Computed values

Calculations on CaGaGeH in P3m1 with PET-OMAD-S (machine-learned potential) yield a Hill shear modulus of 33.43 GPa, a Young's modulus E in the Hill approximation of 83.13 GPa, an elastic constant C11 of 130.9 GPa, an elastic constant C12 of 46.16 GPa, an elastic constant C13 of 26.96 GPa and an elastic constant C33 of 62.77 GPa.
Calculations on Zr3Ru4SnTe2 in P3m1 with HSE06 hybrid DFT yield a theoretical bandgap of 1.2 eV.